## Si6B7P7H36 [C2]
DD-r²SCANH results
excess of the least direct gap over the band gap by DD-r2SCANH: 0.00 eV

## Na3GaS3 [P21/c]
DD-r²SCANH with spin-orbit coupling results
excess of the least direct gap over the band gap by DD-r2SCANH: 0.04 eV

## B4C [P21/m]
DD-r²SCANH results
excess of the least direct gap over the band gap by DD-r2SCANH: 0.32 eV

## Mg3ZnO4 [I4/mmm]
DD-r²SCANH with spin-orbit coupling results
excess of the least direct gap over the band gap by DD-r2SCANH: 1.08 eV

## CsVO3 [Pbcm]
DD-r²SCANH with spin-orbit coupling results
excess of the least direct gap over the band gap by DD-r2SCANH: 0.03 eV

## MgAl2SiN4 [P21]
DD-r²SCANH results
excess of the least direct gap over the band gap by DD-r2SCANH: 0.22 eV

## Sr3AlSb3 [Cmce]
DD-r²SCANH with spin-orbit coupling results
excess of the least direct gap over the band gap by DD-r2SCANH: 0.00 eV

## Cs2LiIr(CN)6 [Fm-3m]
DD-r²SCANH with spin-orbit coupling results
excess of the least direct gap over the band gap by DD-r2SCANH: 0.39 eV